* Ni7Sn in P-6m2: r²SCAN + spin-orbit coupling theoretical maximum energy product 43 kJ/m³, μ₀M_spin 0.46 T